r²SCAN run on Nb2V3Ga in R-3m, rhombohedral finished: vF = 2.32 10⁵ m/s